Calculated properties

compound	symmetry	theory	theoretical min. direct gap [eV]
ZnNa2SiO4	Pc	r2SCAN	4.07
LiEuP4O12	C2/c	r2SCAN	0.78